Simulation summary

## LiFeO2 (space group Pbcn)
r2SCAN+U results
computed smallest valence-to-conduction band separation at the same k-point: 2.33 eV

## GeAs (germanium monoarsenide) (space group I4mm)
PBEsol with the coupling to phonons results
Sommerfeld constant γ: 1.85 mJ/(mol K²)

## RbGaAl2Te5 (space group Cm)
r2SCAN+rVV10 results
static dielectric constant: 10.1

## Cs₂Ba₂PtPo₂ (space group R3̄m)
r²SCAN results
ΔEf: -1.07 eV/atom

## CuRu₃Al₂ (space group P3̄m1)
r²SCAN results
minimum optical phonon frequency ω_min at the Γ point (imaginary modes negative): 134.7 cm⁻¹

## AgAu₃Sn (space group P2₁/m), ISPIN = 1
r²SCAN results
computed electronic band gap: 0.00 eV

## α-Sm2S3 (space group Pnma)
GGA-PBE results
mean atomic volume: 23.0 Å³/atom

## C15 ScAl2 (space group Fd-3m)
GGA-PBE results
remark: without LO-TO splitting
highest-frequency Γ mode without LO–TO splitting: 462 cm⁻¹

## Ag₃Sb (space group P3̄m1)
optB86b-vdW results
remark: doubtful
mean Fermi speed: 11.16 10⁵ m/s

## orthorhombic basic lanthanum carbonate (space group P2₁2₁2₁)
HSE results
computed electronic band gap: 7.29 eV

## K₂S₃ (dipotassium trisulfide) (space group Cmc2₁)
r²SCAN results
computed electronic band gap: 1.59 eV

## Y₂GeCl₂ (space group R3̄m), temperature: 600, bands: hse06, doping: 20
Boltzmann transport with scattering in proportion to the density of states (r2SCAN's bands fitted to HSE06's, with spin-orbit coupling) results
Seebeck coefficient at 600 K and an electron concentration of 10²⁰ cm⁻³ with a scattering rate proportional to the density of states: -222 uV/K
thermopower at p = 10²⁰ cm⁻³ and T = 600 K with a scattering rate proportional to the density of states: 186 uV/K

## CaOs2 (space group P63/mmc)
r²SCAN results
volumetric mass density: 13.18 g cm⁻³
atomisation energy per atom: 6.04 eV/atom
N(EF): 0.81 per eV per atom

## PbBiO2I (space group I4mm)
HSE results
computed smallest valence-to-conduction band separation at the same k-point: 3.08 eV
volumetric mass density: 8.45 g cm⁻³
energy relative to the most stable decomposition products: 18 meV/atom

## GaAlTeSe (space group Fmmm)
r2SCAN+D4 results
net magnetization: 0.00 μ_B/atom

## Rb₅BrF₄ (space group R3̄m)
r2SCAN, with polar phonons by Feynman's polaron results
electron large-polaron effective mass: 1.354 mₑ

## NaNCO (space group R3m), +2% biaxial strain in the (11-20) plane, other dimensions held
AM05 results
energy relative to the unstrained structure: 1.761 meV/atom
mean biaxial stress (tension positive): 1.262 GPa

## AlPS₄ (aluminium thiophosphate) (space group P222)
rev-vdW-DF2 results
net magnetization: 0.00 μ_B/atom

## NaThMnH6 (space group F-43m)
DD-r2SCANH with spin-orbit coupling results
computed electronic band gap: 3.27 eV

## Al-doped 4H-SiC (10^20.35 cm⁻³) grown at 2000 °C with an anion share of 1
HSE06 defect energies in mass action results
log₁₀ of the hole density in cm⁻³: 19.46
chemical potential excess over saturation: 0.236 eV

## ordered AlAs₀.₂₅Sb₀.₇₅ (space group P4̄m2)
GGA-PBEsol results
mean atomic volume: 27.6 Å³/atom

## Tl2CdGeSe4 (space group I-42m)
r²SCAN results
computed electronic band gap: 1.05 eV
lab value: band gap = 1.71 eV (tetragonal)

## K2Cu3SiF12 (space group Pn-3m)
r2SCAN+rVV10 results
mean atomic volume: 13.0 Å³/atom

## LaRu₂Si₂ (space group I4/mmm)
GGA-PBE results
ΔEf: -0.83 eV/atom